According to r²SCAN, SrNi<sub>4</sub>O<sub>8</sub> (#166) has a conventional cell volume (hexagonal axes) of 497.3 Å³, a number of atoms in the cell of 39 and a volume per atom of 12.75 Å³.
According to PBEsol, Lu2MnNi3Ge4 (C222) has a unit cell volume (20 atoms) of 304.2 Å³.
According to r²SCAN+rVV10, Cs<sub>3</sub>Lu<sub>2</sub>Cl<sub>9</sub> (#167) has a unit cell volume (hexagonal axes, 84 atoms) of 2555 Å³ and a volume per atom of 30.42 Å³.
According to HSE06, Eu3S4 (I-43d) has a cell volume (Z = 4) of 628.6 Å³.
At the r²SCAN+rVV10 level, Ag<sub>3</sub>Br<sub>2</sub>Cl<sub>4</sub> (#12) shows a unit cell volume (18 atoms) of 454.0 Å³ and a volume per atom of 25.22 Å³.
At the PBEsol level, MgLaCuGa<sub>2</sub> (#119) shows a unit cell volume (10 atoms) of 198.7 Å³.
According to PBE+U, Li<sub>4</sub>BiCo<sub>3</sub>O<sub>8</sub> (#12) has a cell volume V (32 atoms) of 320.3 Å³ and a volume per atom of 10.01 Å³.
At the PBEsol level, ZnLuAlSe<sub>4</sub> (#82) shows a unit cell volume (14 atoms) of 369.1 Å³.
At the r²SCAN level, Hg (P6/mmm) shows a volume of the unit cell of 82.28 Å³, a number of atoms in the cell of 3 and a volume per atom of 27.43 Å³.
According to LDA, GaPO4 (I-4) has a volume of the unit cell of 159.6 Å³, a number of atoms in the cell of 12 and a volume per atom of 13.30 Å³.
At the LDA level, Sc2TiMgN (P4/mmm) shows a unit cell volume of 80.81 Å³ and a number of formula units Z of 1.
At the r²SCAN level, CaZn (Pm-3m) shows a unit cell volume of 48.73 Å³ and a number of atoms in the cell of 2.
According to r²SCAN0, Zr4Pd3PtSnGeSi2 (Cm) has a conventional cell volume of 925.3 Å³ and a number of atoms in the cell of 48.
At the r²SCANh level, Be<sub>8</sub>Sn<sub>8</sub>SbAs<sub>12</sub>P<sub>3</sub> (#5) shows a unit cell volume of 1405 Å³ and a number of formula units Z of 2.
At the r²SCAN+D4 level, yttrium chloride (#12) shows a cell volume V (Z = 4) of 492.5 Å³.
At the PBEsol level, InB3P4 (I-42m) shows a conventional cell volume of 229.0 Å³ and a number of atoms in the cell of 16.
According to SevenNet-0 (machine-learned potential), Na<sub>3</sub>AgI<sub>3</sub>Br (#221) has a unit cell volume of 248.1 Å³ and a number of atoms in the cell of 8.
At the PBE level, InAlO<sub>3</sub> (#221) shows a volume of the unit cell (Z = 1) of 51.15 Å³.
According to PBE, HfZr<sub>2</sub>VN<sub>4</sub> (#99) has a unit cell volume of 91.37 Å³ and a number of atoms in the cell of 8.
According to HSE12s, ordered Ba<sub>5</sub>In<sub>0.5</sub>Ga<sub>0.5</sub> (#139) has a unit cell volume (24 atoms) of 1371 Å³ and a volume per atom of 57.15 Å³.
According to SCAN, InAlSbAs (#156) has a cell volume V of 114.7 Å³, a number of atoms in the cell of 4 and a volume per atom of 28.68 Å³.
At the r²SCAN level, CsKLi<sub>2</sub>Se<sub>2</sub> (#99) shows a conventional cell volume (6 atoms) of 165.2 Å³.
At the SevenNet-0 (machine-learned potential) level, TaMoIr<sub>2</sub>Co<sub>4</sub> (#38) shows a cell volume (Z = 2) of 209.0 Å³.
According to r²SCAN, lanthanum zinc titanate (#14) has a unit-cell volume of 247.2 Å³, a number of atoms in the cell of 20 and a volume per atom of 12.36 Å³.